Simulation summary

With r2SCAN, we obtain for Ag1 La2 Mg1 (P4/mmm) a Mg NQCC (absolute value) of 2.68 MHz, a highest pure quadrupole resonance frequency of magnesium of 0.805 MHz, an electric field gradient (EFG) V_zz at silver nuclei of -2.94 ×10²¹ V/m² and a η of the EFG at Ag of 0.00.
With r2SCAN, we obtain for Bi2 Eu1 I1 O4 (P4/mmm) an O NQCC (absolute value) of 4.14 MHz, a highest pure quadrupole resonance frequency of oxygen of 1.14 MHz, an electric field gradient (EFG) V_zz at iodine nuclei of 11.9 ×10²¹ V/m², a η of the EFG at I of 0.00, an I NQCC (absolute value) of 197 MHz and a highest pure quadrupole resonance frequency of iodine of 59.2 MHz.
Calculations on Na2In2Te3Se (C2) with r2SCAN+rVV10 yield an In NQCC (absolute value) of 94.1 MHz, a highest pure quadrupole resonance frequency of indium of 15.7 MHz, an electric field gradient (EFG) V_zz at selenium nuclei of -22.8 ×10²¹ V/m² and a η of the EFG at Se of 0.71.
With r2SCAN, we obtain for Ga2 Hf1 Mn1 (P4/mmm) a Mn NQCC (absolute value) of 54.6 MHz, a highest pure quadrupole resonance frequency of manganese of 16.4 MHz, an electric field gradient (EFG) V_zz at gallium nuclei of 7.69 ×10²¹ V/m², a η of the EFG at Ga of 0.88, a Ga NQCC (absolute value) of 31.8 MHz and a highest pure quadrupole resonance frequency of gallium of 17.8 MHz.